Compound & Space group & System & Method & Remark & Result \\
\hline
ZnSnSbAs & Cc, No. 9 & electron transport & r2SCAN with spin–orbit coupling & The undoped crystal's own electrons and holes change the coefficient by 10 μV/K or more up to 10¹⁸ per cm³ at 600 K and up to 10¹⁹ at 900 K, and the second set's often at heavier doping and lower temperature too. Those values hang on the gap, and on giving electrons and holes the same relaxation time. r2SCAN usually makes a gap too narrow. HSE06 gives these bands a gap of 0.45 eV & maximum PF/τ at 300 K with a Seebeck coefficient of at least 100 μV/K in magnitude 0.50 ×10¹⁰ W/(m K² s); maximum PF/τ at 600 K with a Seebeck coefficient of at least 100 μV/K in magnitude 29 ×10¹⁰ W/(m K² s) \\
CuMgVO4 & Cmcm & Al on Mg's site & r2SCAN with HSE06 band edges & further charges may be stable & emission FWHM at 300 K for hole capture in charge state 0 0.45 eV \\
InSbTe3 & Cm, No. 8 & - & PBEsol+D3 & - & DOS within ~0.4 eV of E_F 0.265 states/eV per atom \\
GdPS4 & I4_1/acd, No. 142 & at 300 K & r2SCAN meta-GGA & - & phonon frequency below which 50% of the heat is carried 30 1/cm; phonon frequency below which 90% of the heat is carried 60 1/cm \\
HgNiSe2 & P3, No. 143 & no spin & r2SCAN+rVV10 & - & ρ 8.03 g/cc; cohesive energy (E_coh) 3.02 eV per atom; D(E_F) 0.282 per eV per atom \\
K2Pd3Ge & R-3m, No. 166 & - & r2SCAN-L & - & ρ 6.45 g/cc; D(E_F) 0.44 per eV per atom \\
AcAl(PO4)2 & C2/m, No. 12 & - & r2SCAN with spin–orbit coupling & - & r2SCAN+SOC band gap 5.79 eV \\
SmInSnBr6 & P312, No. 149 & - & r2SCAN+rVV10 shifted to the HSE06 gap & - & zero-frequency electronic refractive index 2.10; ion-clamped dielectric constant 4.42; n(589 nm) 2.22; birefringence Δn at long wavelengths 0.050; birefringence Δn at 589 nm 0.060; Abbe number (ν_d) 12 \\